First-principles data

[HSE06] monoclinic HfO2, Ta(Hf)–La(Hf): pair binding energy (energy released on pairing) for Fermi level in the middle of the gap = 0.34 eV, pair binding energy (energy released on pairing) for Fermi level at the conduction band minimum = -0.05 eV, pair binding energy (energy released on pairing) for neutral defects = 4.16 eV